With DFT-PBEsol, we obtain for Mn2 S4 Ta1 [C2/m] a mean distance from the Ta site to its 6 nearest neighbours of 2.454 Å.
With r²SCAN+D3(BJ), we obtain for SrPtO3 [P6322] (on the lattice of CaPtO3) (remark: doubtful) a mean electron mass of 1.90 electron masses.
Calculations on Au5 Sr1 [P6/mmm] with DFT (r2SCAN) yield a strongest Raman line of 73 cm-1.
Calculations on Zr8AgAuIn2 [C2/m] (+1% biaxial strain in the (001) plane) with PET-MAD-S 1.6 (machine-learned potential) (remark: doubtful: it relaxed to a cell whose proportions differ from the given one's by over 8%) yield a volume of 21.6 Å³ per atom.